Q: What does rVV10 give for ordered Zr0.5Ti0.5Se1.75S0.25 in Cm, #8?
A: The volume of the unit cell is 573.8 Å³ and the number of atoms in the cell is 24.

Task: estimate the PBEsol result for CuNi2NbTi in Ama2, #40.
Answer: unit cell volume 537.8 Å³ and number of formula units Z 8

Task: estimate the r2SCAN result for SnRh6Mg5 in Cmmm, #65.
Answer: unit cell volume 360.0 Å³, number of atoms in the cell 24 and volume per atom 15.00 Å³

Q: What does rVV10 give for Ti2HfTe6 in P-31m, #162?
A: The cell volume V (9 atoms) is 262.1 Å³ and the volume per atom is 29.12 Å³.

Q: What does r2SCAN give for Pt2Y3Ca in Pmc21, #26?
A: The unit cell volume (Z = 2) is 305.2 Å³.

Task: estimate the r2SCAN+rVV10 result for Ga4Au3Cs in P4/mmm, #123.
Answer: unit cell volume 188.4 Å³ and number of formula units Z 1

Q: What does PBEsol give for CuScS2 in P3m1, #156?
A: The unit-cell volume (4 atoms) is 70.24 Å³.

Task: estimate the r2SCAN result for NbTiYO6 in Cm, #8.
Answer: unit cell volume 232.4 Å³ and number of atoms in the cell 18

Q: What does PW91 give for HfTiO4 in I41/a?
A: The volume of the unit cell (24 atoms) is 260.2 Å³.

Task: estimate the PBE result for Cu2PtAl in F-43m.
Answer: conventional cell volume (16 atoms) 215.7 Å³

Q: What does r2SCAN give for SnZn2AuSr in I4mm, #107?
A: The conventional cell volume is 226.5 Å³ and the number of formula units Z is 2.

Q: What does GFN1-xTB (tight binding) give for SiGe3 in Cm, #8?
A: The volume of the unit cell is 393.8 Å³, the number of formula units Z is 4 and the volume per atom is 24.61 Å³.

Q: What does r2SCAN give for Sc2GeN in P63/mmc, #194?
A: The conventional cell volume (Z = 2) is 122.7 Å³.

Task: estimate the PBE result for SiC3 in P-4m2, #115.
Answer: conventional cell volume (Z = 1) 32.32 Å³ and volume per atom 8.079 Å³

Task: estimate the PBEsol result for CaV7O12 in Im-3.
Answer: cell volume 399.2 Å³, number of formula units Z 2 and volume per atom 9.981 Å³

Q: What does r2SCAN give for hcp elemental thallium (remark: doubtful: the k-mesh, or the interpolation on it, may be too coarse)?
A: The volume of the unit cell is 60.39 Å³, the number of atoms in the cell is 2 and the volume per atom is 30.19 Å³.